At the r²SCAN level, CaYAgS3 [P21/m] shows a volume of 22.3 Å3/atom.

At the r2SCAN+rVV10 level, Ge3Te2Se [Pmmn] shows a VBM-referenced center of mass of the occupied Te 5p partial DOS of -3.34 eV, an occupation n_4p per Se atom of 4.3 and a VBM-referenced center of mass of the occupied Se 4p partial DOS of -3.60 eV.

According to r²SCAN, scandium zirconium arsenide (Sc3ZrAs4) [Cmmm] has a shear modulus of 67.2 GPa, a Young's modulus E of 165 GPa, a Poisson ratio of 0.23, a D_calc of 5.35 g cm⁻³, a bulk modulus of 100 GPa and a universal elastic anisotropy index of 0.47.

At the r²SCAN level, yttrium iridium oxide (Y3IrO7) [Cmcm] shows an average electron effective mass of 4.10 m_e.

At the HSE06+SOC level, holes in G-La2Si2O7 [P21/c] (remark: The holes are so heavy that they may hop rather than move in bands, which the calculation assumes) shows a thermoelectric power (TEP) at room temperature with doping of 1e+18 per cubic centimetre of 746 μV K⁻¹, a thermoelectric power (TEP) at room temperature with doping of 1e+19 per cubic centimetre of 548 μV K⁻¹, a thermoelectric power (TEP) at room temperature with doping of 1e+20 per cubic centimetre of 349 μV K⁻¹ and a thermoelectric power (TEP) at room temperature with doping of 1e+21 per cubic centimetre of 146 μV K⁻¹.

According to r²SCAN, zinc platinum oxide (ZnPtO3) [R-3] (at 600 K) has a 50% thermal conductivity accumulation frequency at 100 nm grain size of 73 1/cm and a 90% thermal conductivity accumulation frequency at 100 nm grain size of 189 1/cm.

According to r2SCAN+rVV10, Ba2TaO4 [I4/mmm] has an electric field gradient Vzz at Ba of 7.36 ×10²¹ V/m², an asymmetry parameter of the electric field gradient at Ba of 0.00, an unsigned quadrupole coupling constant (QCC) of Ba of 42.0 MHz, a highest Ba NQR frequency of 21.0 MHz, an electric field gradient Vzz at Ta of -15.1 ×10²¹ V/m² and an asymmetry parameter of the electric field gradient at Ta of 0.00.

According to r2SCAN+rVV10 shifted to the HSE06 gap, rubidium lithium thorium sulfide (RbLiThS3) [Cmcm] has a long-wavelength limit of the optical refractive index n∞ of 2.15, an ε_inf of 4.64, a real part of the complex refractive index at 589 nm of 2.25, a Δn (long-wavelength limit) of 0.162, a double refraction for 589 nm light of 0.194 and an Abbe no. of 16.

At the r²SCAN level, Mn2Ni2IrPtAl2 [P-4m2] shows an occupation n_3d per Mn atom of 5.6, a Mn 3d-band center vs. EF (occupied states) of -3.07 eV, an occupation n_3d per Ni atom of 8.8, a Ni 3d-band center vs. EF (occupied states) of -2.52 eV, an occupation n_5d per Ir atom of 8.2 and an Ir 5d-band center vs. EF (occupied states) of -3.51 eV.

According to r²SCAN, Sr3VN3 [Cmcm] (at 600 K) has a median MFP of heat-carrying phonons of 29 nm, a median speed of heat-carrying phonons of 2.8 km s⁻¹ and a κ-weighted median phonon relaxation time of 7.1 ps.

According to r2SCAN+U, VMoF6 [R-3] (at 600 K) has an intragranular κ_lat along the a axis (grain size 100 nm) of 3.5 W/(m·K), an intragrain lattice thermal conductivity along b for a grain size of 100 nm of 3.5 W/(m·K) and a phonon thermal conductivity in the c direction inside one 100 nm grain of 4.8 W/(m·K).

At the r²SCAN level, intermetallic ZrTiRh6 [P63/mmc] shows an average interband ε₂ between 800 and 2500 nm of 58.

At the r²SCAN level, Rb2Mg2TeO6 [C2/m] shows an energy above the ground-state hull of 0.0 meV per atom, a cohesive energy per atom of 4.26 eV per atom, a D_calc of 4.53 g cm⁻³ and a formation energy with SOC of -2.048 eV per atom.

According to HSE06, barium samarium cobalt oxide (BaSm2CoO5) [Immm] (remark: 4f moments left out) has a magnitude of the largest Co magnetic moment within atomic spheres of 2.48 μ_B.

At the linear response in r2SCAN level, titanium oxide (Ti6O) [P-31c] shows an EPC constant λ of 0.48.

According to PBEsol+DMFT, hafnium iron selenide (Hf6FeSe2) [P-62m] has a largest persistent d-electron local moment in the paramagnet of 0.213 μ_B, a largest instantaneous d-shell moment m_inst of 1.738 μ_B and a m*/m_band of 1.076.

According to r2SCAN+rVV10, glassy SiSrMgOx (Si:Sr:Mg = 63:20:17) (remark: a learned potential made the glass) has a material density of 2.955 g cm⁻³, an elastic modulus of 68.295 GPa, an average cation coordination number of 4.638, a bond length (mean) of 1.976 Å and a ΔE_form of -3.059 eV per atom.

According to r²SCAN, a neutral P vacancy in CuPS3 [P42/mnm] (P-rich) has a formation energy of the unrelaxed defect of 5.05 eV and a change in net magnetisation of 0.9 μ_B.

According to r²SCAN, MgMn4S8 [R-3m] has a bulk modulus B of 48 GPa.

At the r²SCAN level, BaIr2Si2 [I4/mmm] shows a Fermi-level DOS including spin-orbit effects of 0.21 per eV per atom.

According to r²SCAN, lanthanum copper palladium oxide (La2CuPdO6) [R-3] has a magnetic moment on the copper atom of 0.68 μ_B, a magnetic moment on the palladium atom of -0.08 μ_B and a magnetic moment on the oxygen atom of 0.07 μ_B.

At the r2SCAN with HSE06 band edges level, a vanadium substitutional on Ti in titanium pyroarsenate [C2/c] (in the growth that favours it most) shows a formation energy (charge +1, Fermi level at VBM) of -1.92 eV, a formation energy (charge 0, Fermi level at VBM) of 0.33 eV, a formation energy (charge -1, Fermi level at VBM) of 3.63 eV, a formation energy (charge -2, Fermi level at VBM) of 8.28 eV and a formation energy (charge -3, Fermi level at VBM) of 12.58 eV.

At the HSE06 level, rubidium potassium sodium bromide (RbK2NaBr4) [P2/m] shows a lowest zone-centre optic mode frequency (negative when imaginary) of 38.07 1/cm.

According to r2SCAN+U, Ca2WMoO6 [C2/m] has a magnetic moment on the tungsten atom of -0.37 μ_B and a magnetic moment on the molybdenum atom of 1.64 μ_B.